Computed values

TiRuB [P-62m] by r2SCAN meta-GGA => minimum plasma energy ħω_p over all directions 1.76 eV, maximum directional plasma frequency ω_p,max 3.47 eV, root-mean-square Fermi speed ⟨v_F²⟩^(1/2) 2.97 10⁵ m/s, ρλ product 26.4 10⁻¹⁶ Ω m², best-axis ρλ product 16.0 10⁻¹⁶ Ω m², ρλ along the worst axis 39.1 10⁻¹⁶ Ω m²
GaAlP2 [P3m1] by r2SCANh => average volume per atom 20.4 A^3/atom